Au2 In7 Sn1 [P1, No. 1]
functional: HISS
computed band gap: 0.0 eV

LiCaAlN2 [P21/c]
functional: HSE06
computed band gap: 4.0 eV

K1 O2 Sb1 [C2/c, No. 15]
functional: HSE06
computed band gap: 2.9 eV

B1 C2 P1 Si2 [Cmc21, No. 36]
functional: DD-RSH-CAM
computed band gap: 2.6 eV

In1 Zr2 [I4/mmm, No. 139]
functional: HSEsol
computed band gap: 0.0 eV

Br2 H1 K1 [C2/c, No. 15]
functional: LDA
computed band gap: 4.1 eV

Co5 Cu2 Ru1 [Immm, No. 71], [001], [100] shear strain component = +1.5%
functional: r²SCAN
computed band gap: 0.0 eV

CuGa2O3(OH) [P1]
functional: HSE06
computed band gap: 1.7 eV

Cd3 S4 Zn1 [P-43m, No. 215]
functional: GW (G₀W₀@r2SCAN)
computed band gap: 2.5 eV

P2 S3 [Pnma, No. 62]
functional: HSE06+D3
computed band gap: 1.2 eV

Br3 Rh1 [C2/m, No. 12], 2D slab, 4L
functional: HSE06+D3
computed band gap: 2.7 eV

Fe3 Ir1 La1 Sb12 [R-3, No. 148]
functional: DD-r2SCANH with spin-orbit coupling
computed band gap: 0.8 eV